DFT results

Calculations on Al(001) on MoO2(100) (tugarinovite structure) with r²SCAN+rVV10 (remark: this method failed its lab check) yield an interface separation energy of 2.05 J m⁻², a work of adhesion (capped at twice the metal surface energy) of 2.05 J m⁻² and a wetting angle θ of 44 degrees.